Calculated properties

CaBeSbH (P3m1) / r²SCAN / V/N 17.4 Å^3/atom
K2YbMgP2 (P-4m2) / r²SCAN+rVV10 / V/N 27.1 Å^3/atom